Calculations on Sc6PdIn2 [P-62m, No. 189] with r2SCAN meta-GGA yield an on-site magnetic moment m_Pd of 0.07 μ_B and an on-site magnetic moment m_In of -0.06 μ_B. Calculations on electrons as charge carriers in Ba2MgAsP [Cmc21, No. 36] with r2SCAN+SOC yield a thermopower at 600 K for a doping level of 1e+18 cm⁻³ of -511 uV/K, a thermopower at 600 K for a doping level of 1e+19 cm⁻³ of -316 uV/K, a thermopower at 600 K for a doping level of 1e+20 cm⁻³ of -144 uV/K and a thermopower at 600 K for a doping level of 1e+21 cm⁻³ of -70 uV/K. With HSE06 hybrid DFT, we obtain for Zn3WN4 [I-42m, No. 121] (-1% isotropic strain within the (100) plane) a calculated minimum direct band gap of 3.461 eV. With r2SCAN meta-GGA, we obtain for WFeCo [Imma, No. 74] a calculated VBM–CBM gap of 0.00 eV. With HSE06 hybrid DFT, we obtain for AuRhS2 [P2/c, No. 13] an average volume per atom of 18.4 Å^3/atom. With r2SCAN+SOC, we obtain for electrons as charge carriers in K2NaInAs2 [Ibam, No. 72] a thermopower at 900 K for a doping level of 1e+18 cm⁻³ of -442 uV/K, a thermopower at 900 K for a doping level of 1e+19 cm⁻³ of -259 uV/K and a thermopower at 900 K for a doping level of 1e+20 cm⁻³ of -156 uV/K. With r2SCAN meta-GGA, we obtain for Hf2PtZn [Amm2, No. 38] an EFG V_zz (Zn) of 4.97 ×10²¹ V/m², an asymmetry parameter of the electric field gradient at Zn of 0.21, a Zn NQCC (absolute value) of 14.7 MHz and a highest-frequency Zn NQR line of 4.36 MHz. Calculations on ordered BaPt2In1.5Ga0.5 [P-4m2, No. 115] with PET-OMat-S (machine-learned potential) (remark: without LO-TO splitting) yield a highest phonon wavenumber at q = 0 (without LO–TO splitting) of 167 cm-1. With r2SCAN+U+rVV10, we obtain for Tl2GaVCl6 [P-1, No. 2] an average volume per atom of 26.5 Å^3/atom. With r2SCAN meta-GGA, we obtain for the (111) facet of BaRe2Si2 [Fddd, No. 70] a work function φ of 2.79 eV. With DD-RSH-CAM, we obtain for a Nb atom occupying a W lattice site in monoclinic zinc tungstate an E(0/3+) - E_VBM of 1.35 eV, an E_CBM - E(0/3+) of 4.14 eV, an E(-/0) - E_VBM of 1.75 eV and an E_CBM - E(-/0) of 3.74 eV. With DFT (PBEsol), we obtain for a neutral vacancy on the O sublattice (site 1 of 3) in MgSO4 (magnesium sulfate) [Pmn21, No. 31] (supercell of 24 atoms) a calculated maximum gap around the Fermi energy of 5.378 eV and a calculated energy gap between occupied and unoccupied states of 5.378 eV.